First-principles data

When Nb8Mn (I4/mmm) is calculated with r²SCAN, the energy above the ground-state hull is 26 meV per atom, the cohesive energy per atom is 6.06 eV/atom, the N(EF) is 1.14 per eV per atom, the bare linear specific-heat coefficient γb is 24.12 mJ/(mol K²) and the mass density is 8.40 g cm⁻³.
When AgNiTe (P4/nmm) is calculated with r²SCAN, the energy above the ground-state hull is 111 meV per atom, the cohesive energy per atom is 3.28 eV/atom, the N(EF) is 0.52 per eV per atom, the bare linear specific-heat coefficient γb is 3.69 mJ/(mol K²), the mass density is 8.74 g cm⁻³ and the ΔEf with SOC is -0.012 eV/atom.
When ScIr4Zn8 (I4/mmm) is calculated with r²SCAN, the energy above the ground-state hull is 67 meV per atom, the cohesive energy per atom is 3.76 eV/atom, the N(EF) is 0.35 per eV per atom, the bare linear specific-heat coefficient γb is 10.8 mJ/(mol K²), the mass density is 11.18 g cm⁻³ and the ΔEf with SOC is -0.340 eV/atom.
We ran r²SCAN on Sr2Ir4ZnGa3 (P-4m2) and found that its energy above the ground-state hull is 45 meV per atom, its cohesive energy per atom is 4.76 eV/atom, its N(EF) is 0.34 per eV per atom, its bare linear specific-heat coefficient γb is 7.9 mJ/(mol K²), its mass density is 10.7 g cm⁻³ and its ΔEf with SOC is -0.534 eV/atom.
We ran r²SCAN on MgZrInAl (Pmmm) and found that its energy above the ground-state hull is 48 meV per atom, its cohesive energy per atom is 3.72 eV/atom, its N(EF) is 0.28 per eV per atom, its bare linear specific-heat coefficient γb is 2.64 mJ/(mol K²) and its mass density is 5.39 g cm⁻³.
When ScHfZn4 (F-43m) is calculated with r²SCAN, the energy above the ground-state hull is 41 meV per atom, the cohesive energy per atom is 3.02 eV/atom, the N(EF) is 0.50 per eV per atom, the bare linear specific-heat coefficient γb is 7.08 mJ/(mol K²), the mass density is 8.22 g cm⁻³ and the ΔEf with SOC is -0.307 eV/atom.
When Y3Ni8Pt (R3m) is calculated with r²SCAN, the energy above the ground-state hull is 93 meV per atom, the cohesive energy per atom is 5.00 eV/atom, the N(EF) is 0.66 per eV per atom, the bare linear specific-heat coefficient γb is 18.7 mJ/(mol K²), the mass density is 8.99 g cm⁻³ and the ΔEf with SOC is -0.393 eV/atom.
When RhPt4Cu5 (P-1) is calculated with r²SCAN, the energy above the ground-state hull is 42 meV per atom, the cohesive energy per atom is 4.88 eV/atom, the N(EF) is 0.62 per eV per atom, the bare linear specific-heat coefficient γb is 14.6 mJ/(mol K²), the mass density is 14.89 g cm⁻³ and the ΔEf with SOC is -0.109 eV/atom.
When Hf3Ni4P4 (Immm) is calculated with r²SCAN, the energy above the ground-state hull is 86 meV per atom, the cohesive energy per atom is 5.66 eV/atom, the N(EF) is 0.32 per eV per atom, the bare linear specific-heat coefficient γb is 8.4 mJ/(mol K²), the mass density is 10.01 g cm⁻³ and the ΔEf with SOC is -1.002 eV/atom.
We ran r²SCAN on Ba3LaAu4 (P4/mmm) and found that its energy above the ground-state hull is 33 meV per atom, its cohesive energy per atom is 3.75 eV/atom, its N(EF) is 0.81 per eV per atom, its bare linear specific-heat coefficient γb is 15.36 mJ/(mol K²), its mass density is 9.13 g cm⁻³ and its ΔEf with SOC is -0.783 eV/atom.
When NbFeNiRu (Pmmm) is calculated with r²SCAN, the energy above the ground-state hull is 70 meV per atom, the cohesive energy per atom is 5.67 eV/atom, the N(EF) is 0.50 per eV per atom, the bare linear specific-heat coefficient γb is 4.72 mJ/(mol K²) and the mass density is 9.59 g cm⁻³.
We ran r²SCAN on Mg4BiSbN (Cmcm) and found that its energy above the ground-state hull is 90 meV per atom, its cohesive energy per atom is 2.88 eV/atom, its N(EF) is 0.39 per eV per atom, its bare linear specific-heat coefficient γb is 6.44 mJ/(mol K²), its mass density is 5.29 g cm⁻³ and its ΔEf with SOC is -0.538 eV/atom.